Computed values

RbAuF2 (P63/mmc) | DFT-r2SCAN | basal-plane hole effective mass 2.2 m_e
ScMgSb (P4/nmm) | DFT-r2SCAN | magnetic polarization J 0.094 T | DOS spin polarization at E_F 51 %
Ag2BeSiSe4 (I-4) | DFT-r2SCAN | elastic constant C16 0.3 GPa
Zr4VCrN6 (C2/m) | DFT-r2SCAN | total magnetic moment per atom 0.2 μ_B/atom
SrCu2Al (P6_3/mmc) | DFT-r2SCAN | ΔH_f -0.3 eV per atom
Ba2VO(PO4)2 (C2/c), (1 1 0) slab, outermost layer O, subsurface O and BaO | r²SCAN+U | site-projected magnetic moment of the outermost V atoms 0.71 μ_B
AgBiOSe (Pca2_1) | DFT-r2SCAN | E_hull 0.0 meV atom⁻¹ | cohesive energy of the solid 3.34 eV per atom | D_calc 8.90 g/cc | formation energy with SOC -0.602 eV per atom
Sn4TeS3 (Pm) | r²SCAN+rVV10 and r²SCAN (remark: signs depend on the cell's orientation) | d11 coefficient 17.9 pC/N | d12 coefficient -2.4 pC/N | d13 coefficient -10.2 pC/N | d15 coefficient 5.8 pC/N | d24 coefficient -2.6 pC/N | d26 coefficient 7.8 pC/N
YGaF6 (C2/m) | r²SCAN+rVV10 (remark: elastically unstable) | elastic constant C46 16.8 GPa
Zr8Sn (I4/mmm), (1 0 0) slab, outermost layer a half layer of Zr2Sn, subsurface 3 Zr | DFT-r2SCAN | E_vac − E_F 3.7 eV
Cu4MnSe4 (I-42m) | DFT-HSE06 | theoretical band gap E_g 0.0 eV
Ba2YbTaO6 (I4/m) | DFT-r2SCAN | electron band mass 13.00 m_e